Computed values

| compound | space group | theory | result |
|---|---|---|---|
| Gd7O12 | R-3, rhombohedral | r2SCAN | rms displacement along one axis at 298 K (Gd) 0.087 Å; rms displacement along one axis at 298 K (O) 0.101 Å |
| thulium niobate | C2/c, monoclinic | r2SCAN | rms displacement along one axis at 298 K (Tm) 0.064 Å; rms displacement along one axis at 298 K (Nb) 0.061 Å; rms displacement along one axis at 298 K (O) 0.080 Å |
| BaTa2O6 | P-31m | r2SCAN | rms displacement along one axis at 298 K (Ba) 0.111 Å; rms displacement along one axis at 298 K (Ta) 0.089 Å; rms displacement along one axis at 298 K (O) 0.103 Å |
| Sc2TeSe2 | Immm, orthorhombic | r2SCAN+rVV10 | rms displacement along one axis at 298 K (Sc) 0.096 Å; rms displacement along one axis at 298 K (Te) 0.137 Å; rms displacement along one axis at 298 K (Se) 0.092 Å |
| ordered Mg0.4Hg0.2Zn0.4Se | I-4m2, tetragonal | r2SCAN+rVV10 | rms displacement along one axis at 298 K (Mg) 0.121 Å; rms displacement along one axis at 298 K (Hg) 0.175 Å; rms displacement along one axis at 298 K (Zn) 0.125 Å; rms displacement along one axis at 298 K (Se) 0.114 Å |
| SrAl2C2 | P-3m1, trigonal | r2SCAN | rms displacement along one axis at 298 K (Sr) 0.073 Å; rms displacement along one axis at 298 K (Al) 0.062 Å; rms displacement along one axis at 298 K (C) 0.067 Å |
| BaSbF7 | P-1, triclinic | r2SCAN | rms displacement along one axis at 298 K (Ba) 0.114 Å; rms displacement along one axis at 298 K (Sb) 0.105 Å; rms displacement along one axis at 298 K (F) 0.148 Å |
| Hf2TiO6 | P4_2/mnm, tetragonal | r2SCAN | rms displacement along one axis at 298 K (Hf) 0.064 Å; rms displacement along one axis at 298 K (Ti) 0.071 Å; rms displacement along one axis at 298 K (O) 0.074 Å |